Computed values

Calculations on CaMgAg4Al2 (R-3m) with r2SCAN meta-GGA yield a reflectance (450 nm) of 52 %, a reflectance (550 nm) of 68 %, a reflectance (633 nm) of 76 % and a reflectance (650 nm) of 77 %. Calculations on amorphous SbTe9 with r²SCAN+rVV10 (remark: a learned potential made the glass; this method failed its lab check; its conductivities tend to be low) yield a Allen-Feldman thermal conductivity at 300 K of 0.150 W/(m K) and a thermal diffusivity at 300 K of 0.134 mm²/s. Calculations on the point defect Nb_Ce in zircon-type cerium(IV) silicate with r²SCAN with HSE06 band edges (remark: further charges may be stable) yield a zero phonon line (hole capture at charge 0) of 2.48 eV, a relaxation energy (hole capture at charge 0) of 0.51 eV, a mean phonon energy (hole capture at charge 0) of 75 meV, a lower bound on the Huang Rhys factor (hole capture at charge 0) of 6.8, a classical barrier to nonradiative capture (hole capture at charge 0) of 1.88 eV and an emission peak if radiative (hole capture at charge 0) of 1.96 eV. With AM05, we obtain for VAgSi2 (P4/mmm) a density of states within about 0.2 eV of the Fermi level of 0.539 states/eV per atom. With r2SCAN meta-GGA, we obtain for Li2CdSnTeSe3 (Cm) a highest zone-centre vibration of the computed cell of 342.2 cm⁻¹ and an energy of mixing from Li2CdSnTe4 and Li2CdSnSe4 in the I-42m structure of 6.268 meV/atom. With r2SCAN meta-GGA, we obtain for Hf4NbZn3 (P4/mmm) a states at the Fermi level of 0.81 per eV per atom. Calculations on H vacancy in C10H12CdN4O4 (P-1) (site 2i at 0.32 0.55 0.2, in equilibrium with the phases into which the crystal would decompose) with r²SCAN+rVV10 with HSE06 band edges yield a formation energy with Fermi level in mid gap of 1.56 eV. With r²SCAN+rVV10 with HSE06 band edges, we obtain for MoTe2 on HfSe2 (remark: this method failed a lab check: barrier for holes) a hole barrier from the lower sheet into the upper of -0.715 eV. With HISS, we obtain for MnCrB2 (Amm2) (on the lattice of WCrB2) a density of states within about 0.2 eV of the Fermi level of 0.166 states/eV per atom and a largest spin moment on one atom of 3.758 μB. Calculations on Sr8Co3Ru (Pm-3m) with MACE-MPA-0 (machine-learned potential) yield a shear modulus (Hill average) of 6.59 GPa, a Young's modulus (Hill average) of 17.49 GPa, an elastic constant C11 of 50.18 GPa, an elastic constant C12 of 0.15 GPa, an elastic constant C44 of 1.44 GPa and a Poisson's ratio (Hill average) of 0.327. With r2SCAN meta-GGA, we obtain for Rh3CuZn2 (Cmmm) a states at the Fermi level per eV per atom of its element (Rh 4d) of 1.56, a states at the Fermi level per eV per atom of its element (Cu 3d) of 0.85 and a states at the Fermi level per eV per atom of its element (Zn 3d) of 0.034. Calculations on the point defect Ga_Be in antifluorite beryllium carbide with DD-RSH-CAM yield a transition level above valence band (+1/0) of 2.05 eV and a transition level below conduction band (+1/0) of 0.02 eV.